DFT results

r2SCAN+rVV10 run on P63/mmc Ta2AlC(0001) on R-3m Ba2NF(0001) (remark: this method failed a lab check: work of separation) finished: work of separation = 1.36 J m⁻²